Simulation summary

When $\mathrm{V_{N}}$ in orthorhombic GaAl$_{3}$N$_{4}$ [Pmn2$_{1}$] (Wyckoff site 4b, x = 0.24, y = 0.66, z = 0.38) is calculated with r²SCAN with HSE06 band edges, the number of unpaired electrons (q = +3) is 0.00, the number of unpaired electrons (q = +2) is 1, the number of unpaired electrons (q = +1) is 0.00, the number of unpaired electrons (q = 0) is 1 and the number of unpaired electrons (q = -1) is 0.00. We ran r²SCAN with HSE06 band edges on $\mathrm{V_{Cd}}$ in rhombohedral CdSnF$_{6}$ [R$\bar{3}$] (remark: further charges may be stable) and found that its number of unpaired electrons (q = -1) is 1 and its number of unpaired electrons (q = -2) is 0.00.